DFT results

Compound  Symmetry  Functional  Result
monoclinic Ti₂CoRhBi₂  Pm  r2SCAN shifted to the HSE06 gap  refractive index n for 589 nm light polarised almost normal to the a–b plane 6.62; n_b(589 nm) 6.96; refractive index n at 9° from [100] (λ = 589 nm) 7.08
Ba(N3)Br  P21/m  r2SCAN shifted to the HSE06 gap  n_b(589 nm) 1.71; refractive index n for 589 nm light polarised almost normal to the a–b plane 1.74; refractive index n at 5° from [100] (λ = 589 nm) 2.29
triclinic AgBr₂Cl₅  P1  r2SCAN+rVV10 shifted to the HSE06 gap  refractive index at 589 nm for light polarized at 25° to b 1.75; refractive index n for 589 nm light polarised at 37° to the c axis 2.45; refractive index n at 40° from [100] (λ = 589 nm) 3.11
monoclinic Na₃Tl₃FeO₈  C2/m  r2SCAN shifted to the HSE06 gap  refractive index n for 589 nm light polarised at 53° to the c axis 2.05; refractive index n at 19° from [100] (λ = 589 nm) 2.32; n_b(589 nm) 2.48
MgSiS3  P21/m  r2SCAN+rVV10 shifted to the HSE06 gap  refractive index n for 589 nm light polarised at 28° to the c axis 2.19; n_b(589 nm) 2.25; refractive index n at 21° from [100] (λ = 589 nm) 2.32
monoclinic Li(XeF₂)₃(AsF₆)  P2₁  r2SCAN+rVV10 shifted to the HSE06 gap  refractive index n for 589 nm light polarised at 47° to the c axis 1.57; n_b(589 nm) 1.60; refractive index n at 43° from [100] (λ = 589 nm) 1.65
monoclinic Hg₂Mo₂O₇  P2/c  r2SCAN shifted to the HSE06 gap  refractive index n for 589 nm light polarised at 34° to the c axis 2.38; n_b(589 nm) 2.46; refractive index n at 49° from [100] (λ = 589 nm) 2.68
monoclinic CsEuW₂O₈  C2/c  r2SCAN shifted to the HSE06 gap  refractive index n for 589 nm light polarised at 26° to the c axis 2.06; refractive index n at 14° from [100] (λ = 589 nm) 2.11; n_b(589 nm) 2.13
C6H6CdN8O4  C2/c  r2SCAN+rVV10 shifted to the HSE06 gap  n_b(589 nm) 1.62; refractive index n for 589 nm light polarised almost normal to the a–b plane 1.66; refractive index n at 4° from [100] (λ = 589 nm) 1.78
triclinic ordered Cs₀.₅Na₁.₅U₂MoO₁₀  P1̄  r2SCAN shifted to the HSE06 gap with spin–orbit coupling  refractive index n for 589 nm light polarised at 10° to the c axis 1.98; refractive index n at 18° from [100] (λ = 589 nm) 1.99; refractive index at 589 nm for light polarized at 17° to b 2.00
triclinic Rb₂SnTe₃  P1̄  r2SCAN+rVV10 shifted to the HSE06 gap  refractive index n for 589 nm light polarised at 7° to the c axis 2.75; refractive index at 589 nm nearly normal to the ac plane 2.95; refractive index n at 21° from [100] (λ = 589 nm) 3.68
orthorhombic Mg₃Nb₂O₈  Cmce  r2SCAN shifted to the HSE06 gap  RI at 589 nm (along a) 1.95; n_b(589 nm) 1.91; refractive index n in the crystallographic c direction at λ = 589 nm 1.94
Tl2NbSCl5  I4mm  r2SCAN+rVV10 shifted to the HSE06 gap  real part of the refractive index at 589 nm with the electric field perpendicular to c 2.31; refractive index n in the crystallographic c direction at λ = 589 nm 2.49
monoclinic K₃GaO₃  C2/m  r2SCAN shifted to the HSE06 gap  refractive index n at 39° from [100] (λ = 589 nm) 1.66; n_b(589 nm) 1.69; refractive index n for 589 nm light polarised at 51° to the c axis 1.70
tetragonal Na₂CaNbF₈  I4̄m2  r2SCAN shifted to the HSE06 gap  real part of the refractive index at 589 nm with the electric field perpendicular to c 1.54; refractive index n in the crystallographic c direction at λ = 589 nm 1.57
TlHoGeCl6  P312  r2SCAN+rVV10 shifted to the HSE06 gap  real part of the refractive index at 589 nm with the electric field perpendicular to c 1.99; refractive index n in the crystallographic c direction at λ = 589 nm 1.95
triclinic PdSe₆Br₂  P1̄  r2SCAN+rVV10 shifted to the HSE06 gap  refractive index n at 7° from [100] (λ = 589 nm) 2.78; refractive index at 589 nm for light polarized at 34° to b 3.42; refractive index n for 589 nm light polarised at 54° to the c axis 3.76
hexagonal Tb(OH)3  P63/m  r2SCAN shifted to the HSE06 gap  real part of the refractive index at 589 nm with the electric field perpendicular to c 1.75; refractive index n in the crystallographic c direction at λ = 589 nm 1.77
CoPO4  Pca21  r2SCAN+U shifted to the HSE06 gap  RI at 589 nm (along a) 1.85; n_b(589 nm) 1.88; refractive index n in the crystallographic c direction at λ = 589 nm 1.87
orthorhombic YCr₂S₄  Imma  r2SCAN shifted to the HSE06 gap  RI at 589 nm (along a) 3.36; n_b(589 nm) 3.45; refractive index n in the crystallographic c direction at λ = 589 nm 2.77
La4NiCo3O12  P-1  r2SCAN+U shifted to the HSE06 gap  refractive index n for 589 nm light polarised almost normal to the a–b plane 3.03; refractive index n at 11° from [100] (λ = 589 nm) 3.69; refractive index at 589 nm for light polarized at 12° to b 3.74
C4H4N2  P21/c  r2SCAN+rVV10 shifted to the HSE06 gap  n_b(589 nm) 1.56; refractive index n for 589 nm light polarised at 49° to the c axis 1.86; refractive index n at 22° from [100] (λ = 589 nm) 1.86
monoclinic Ca₂MnTaO₆  P2₁/c  r2SCAN+U shifted to the HSE06 gap  refractive index n for 589 nm light polarised at 9° to the c axis 2.18; refractive index n at 47° from [100] (λ = 589 nm) 2.26; refractive index at 589 nm for light polarized at 39° to b 2.27
orthorhombic CoAsS  Pmn2₁  r2SCAN shifted to the HSE06 gap  RI at 589 nm (along a) 5.35; n_b(589 nm) 5.17; refractive index n in the crystallographic c direction at λ = 589 nm 4.87